{"formula": "TaTiC", "sg": "Cm, #8", "xc": "GGA-PBEsol", "lowest ω_opt(Γ) (< 0 if imaginary) [cm⁻¹]": 92.61, "λep": 0.489, "300 K electron mean free path [nm]": 2.203}
{"formula": "ScBiSe", "sg": "P4/nmm", "case": "(110) surface, 10.8 Å film", "xc": "r²SCAN+SOC", "density of electronic states g(E) within roughly 0.2 eV on either side of the Fermi level [states/eV per atom]": 0.508}
{"formula": "stibnite antimony trisulfide", "case": "S_i center, in the growth limit that most favours this defect", "xc": "r²SCAN+rVV10 with HSE06 band edges", "remark": "further charges may be stable", "defect formation energy of the +4 charge state for EF at the valence band edge [eV]": -1.18, "defect formation energy of the +3 charge state for EF at the valence band edge [eV]": -0.55, "defect formation energy of the +2 charge state for EF at the valence band edge [eV]": -0.14, "defect formation energy of the +1 charge state for EF at the valence band edge [eV]": 0.81, "defect formation energy of the 0 charge state for EF at the valence band edge [eV]": 0.99, "defect formation energy of the -2 charge state for EF at the valence band edge [eV]": 3.38}
{"formula": "Mo5CoRh6", "sg": "Immm, #71", "xc": "r²SCAN", "magnetization [T]": 0.13, "spin polarization at the Fermi level [%]": 3}
{"formula": "LaScIn", "sg": "P4/nmm, #129", "xc": "r²SCAN", "remark": "metallic, and in good metals electrons carry most of the heat", "ratio of bulk modulus to shear modulus": 3.07, "P-wave velocity VP [km s⁻¹]": 3.63, "speed of sound (transverse waves) [km s⁻¹]": 1.73, "vm [km s⁻¹]": 1.95, "Debye temperature [K]": 186, "minimum lattice contribution to the thermal conductivity [W m-1 K-1]": 0.41}
{"formula": "NbV2In", "sg": "P4/mmm", "xc": "r²SCAN", "G [GPa]": 71.5, "Young modulus [GPa]": 177, "Poisson ratio": 0.24, "volumetric mass density [g cm⁻³]": 7.46, "bulk modulus of elasticity [GPa]": 113, "AU": 0.22}
{"formula": "half-Heusler ScAuSn", "sg": "F-43m, #216", "case": "Sc_i center, in the growth limit that most favours this defect", "xc": "r²SCAN with HSE06 band edges", "remark": "further charges may be stable", "defect formation energy of the +3 charge state for EF at the valence band edge [eV]": 2.03, "defect formation energy of the +2 charge state for EF at the valence band edge [eV]": 2.17, "defect formation energy of the +1 charge state for EF at the valence band edge [eV]": 2.40, "defect formation energy of the 0 charge state for EF at the valence band edge [eV]": 2.69}
{"formula": "Mn2Hf3S8", "sg": "C2/m", "xc": "r²SCAN", "maximum phonon wavenumber [cm⁻¹]": 383, "first moment of the normalized phonon density of states [cm⁻¹]": 200, "Debye temperature from the mean lattice vibrational frequency [K]": 384, "largest frequency gap in the phonon band structure [cm⁻¹]": 8, "zero-point vibrational energy [meV/atom]": 37.2, "gravimetric heat capacity at constant volume (298 K) [J g⁻¹ K⁻¹]": 0.328}
{"formula": "CaRh3B2", "sg": "P6/mmm, #191", "xc": "r²SCAN", "real part ε1 of the complex permittivity for 633 nm light": -0.70, "imaginary part of the dielectric function at 633 nm": 18}
{"formula": "C54 TiSi2", "sg": "Fddd", "case": "at 300 K", "xc": "r²SCAN", "median MFP of heat-carrying phonons [nm]": 37, "median vg (heat carriers) [km s⁻¹]": 4.0, "median relaxation time τ of the heat carriers [ps]": 9.7}
{"formula": "Ba5Ir2O10", "sg": "C222_1, #20", "xc": "r²SCAN", "Ps [μC/cm²]": 0.0}
{"formula": "CaFe3", "sg": "P4mm", "xc": "PBEsol+DMFT at 600 K with a fixed double counting", "proportion of states on the magnetic ions at the poorer edge of the DMFT band gap, defined as 0 if the gap is absent or set by a broad band [%]": 0.00, "site-averaged persistent magnetic moment μ_Fe in DMFT [μB]": 2.13}
{"formula": "MoFeSi", "sg": "Pnma, #62", "xc": "r²SCAN", "G [GPa]": 101, "Young modulus [GPa]": 260}
{"formula": "Ba2Pd6InAs", "sg": "R-3m, #166", "xc": "r²SCAN", "volume-normalised absorption cross-section of a small spherical particle in water over 400–700 nm [μm²/μm³]": 20, "volume-normalised absorption cross-section of a small spherical particle in water over 700–1350 nm [μm²/μm³]": 5.6}
{"formula": "PtSi3P2", "sg": "P1, #1", "case": "mobile electrons", "xc": "HSE06 + spin-orbit coupling", "thermopower S with 1e+18 carriers/cm³ at 600 K [uV/K]": -470, "thermopower S with 1e+19 carriers/cm³ at 600 K [uV/K]": -277, "thermopower S with 1e+20 carriers/cm³ at 600 K [uV/K]": -130, "thermopower S with 1e+21 carriers/cm³ at 600 K [uV/K]": -76}
{"formula": "Mg2LaZn2", "sg": "I4/mmm, #139", "case": "-3% (110) biaxial strain, out-of-plane dimension fixed", "xc": "GGA-PBEsol", "lowest ω_opt(Γ) (< 0 if imaginary) [cm⁻¹]": 100.8}